According to DFT (r2SCAN), CsCl-type AlPd has a coefficient of linear expansion at room temperature averaged over the three principal axes of 12.82 10⁻⁶/K, a mean Gruneisen parameter ⟨γ⟩ (300 K) of 2.438, an isobaric heat capacity at room temperature of 47.92 J/(mol K) and a S(298.15 K) of 65.02 J/(mol K).
At the DFT (PBEsol) level, B2 AlRh shows a coefficient of linear expansion at room temperature averaged over the three principal axes of 8.605 10⁻⁶/K, a mean Gruneisen parameter ⟨γ⟩ (300 K) of 1.943, an isobaric heat capacity at room temperature of 45.42 J/(mol K) and a S(298.15 K) of 50.14 J/(mol K).
According to DFT (r2SCAN), RhSi2 (Fm-3m) has a coefficient of linear expansion at room temperature averaged over the three principal axes of 7.947 10⁻⁶/K, a mean Gruneisen parameter ⟨γ⟩ (300 K) of 1.666, an isobaric heat capacity at room temperature of 67.68 J/(mol K) and a S(298.15 K) of 78.06 J/(mol K).
According to DFT (PBEsol), PbSn3Te4 (Cmmm) has a coefficient of linear expansion at room temperature averaged over the three principal axes of 19.06 10⁻⁶/K, a mean Gruneisen parameter ⟨γ⟩ (300 K) of 2.071, an isobaric heat capacity at room temperature of 204.08 J/(mol K) and a S(298.15 K) of 410.72 J/(mol K).
When Na2O (Fm-3m) is measured, the heat capacity is 69.1 J/(mol K) (298 K) and the standard entropy is 72.8 J/(mol K) (298 K). According to PET-OMAD-S (machine-learned potential), antifluorite Na2O has a coefficient of linear expansion at room temperature averaged over the three principal axes of 26.16 10⁻⁶/K, a mean Gruneisen parameter ⟨γ⟩ (300 K) of 1.421, an isobaric heat capacity at room temperature of 69.42 J/(mol K) and a S(298.15 K) of 76.56 J/(mol K).
At the PET-OMAD-S (machine-learned potential) level, OsRe (Pmma) shows a coefficient of linear expansion at room temperature averaged over the three principal axes of 4.941 10⁻⁶/K, a mean Gruneisen parameter ⟨γ⟩ (300 K) of 1.922, an isobaric heat capacity at room temperature of 48.06 J/(mol K) and a S(298.15 K) of 68.22 J/(mol K).
At the DFT (r2SCAN) level, RhAlF6 (R-3) shows a coefficient of linear expansion at room temperature averaged over the three principal axes of 13.10 10⁻⁶/K, an α⊥c(300 K) of 16.73 10⁻⁶/K, a CTE ∥ c at room temperature of 5.835 10⁻⁶/K, a mean Gruneisen parameter ⟨γ⟩ (300 K) of 0.720, an isobaric heat capacity at room temperature of 153.84 J/(mol K) and a S(298.15 K) of 143.44 J/(mol K).
According to PET-OMAD-S (machine-learned potential), SnCu4Mg4Sb3 (P-43m) has a coefficient of linear expansion at room temperature averaged over the three principal axes of 17.74 10⁻⁶/K, a mean Gruneisen parameter ⟨γ⟩ (300 K) of 1.810, an isobaric heat capacity at room temperature of 291.7 J/(mol K) and a S(298.15 K) of 408.7 J/(mol K).
At the DFT (PBEsol) level, LaY3 (Pm-3m) shows a coefficient of linear expansion at room temperature averaged over the three principal axes of 9.128 10⁻⁶/K, a mean Gruneisen parameter ⟨γ⟩ (300 K) of 0.796, an isobaric heat capacity at room temperature of 103.00 J/(mol K) and a S(298.15 K) of 190.28 J/(mol K).
At the DFT (PBEsol) level, Al4Pd3Ru (Im-3m) shows a coefficient of linear expansion at room temperature averaged over the three principal axes of 11.10 10⁻⁶/K, a mean Gruneisen parameter ⟨γ⟩ (300 K) of 2.217, an isobaric heat capacity at room temperature of 188.64 J/(mol K) and a S(298.15 K) of 234.32 J/(mol K).
Experiment gives InN (P63mc) a heat capacity of 41.2 J/(mol K) (298 K) and a standard entropy of 44 J/(mol K) (298 K). Experiment gives InN (wurtzite, P63mc) a linear thermal expansion coefficient of 3.8 10⁻⁶/K (298 K). According to DFT (PBEsol), InN (F-43m) has a coefficient of linear expansion at room temperature averaged over the three principal axes of 3.872 10⁻⁶/K, a mean Gruneisen parameter ⟨γ⟩ (300 K) of 0.748, an isobaric heat capacity at room temperature of 39.32 J/(mol K) and a S(298.15 K) of 45.86 J/(mol K).
According to DFT (PBEsol), Hf3InN4 (Pm-3m) has a coefficient of linear expansion at room temperature averaged over the three principal axes of 7.363 10⁻⁶/K, a mean Gruneisen parameter ⟨γ⟩ (300 K) of 1.837, an isobaric heat capacity at room temperature of 166.72 J/(mol K) and a S(298.15 K) of 191.52 J/(mol K).